DFT results

compound	symmetry	theory	linear specific heat coefficient γ [mJ/(mol K²)]
Ti3Te	No. 221	PBEsol+DMFT	17.660